DFT results

In2GeSe (space group I-42d) by r2SCAN meta-GGA → density 5.34 g/cc, decomposition energy ΔEd (compound minus competing phases) 0 meV atom⁻¹, atomization energy per atom 3.14 eV atom⁻¹
tetragonal PbSe2 (lead diselenide) (space group I4/mcm, #140), conduction electrons by r2SCAN+SOC (remark: The undoped crystal's own electrons and holes change the coefficient by 10 μV/K or more up to 10¹⁹ per cm³ at 300 K, up to 10²⁰ at 600 K and up to 10²⁰ at 900 K, and the second set's often at heavier doping and lower temperature too. Those values hang on the overlap, and on giving electrons and holes the same relaxation time. r2SCAN can close a real gap. HSE06 gives these bands no gap) → thermopower S with 1e+18 carriers/cm³ at 600 K -25 uV/K, thermopower S with 1e+19 carriers/cm³ at 600 K -33 uV/K, thermopower S with 1e+20 carriers/cm³ at 600 K -68 uV/K, thermopower S with 1e+21 carriers/cm³ at 600 K -34 uV/K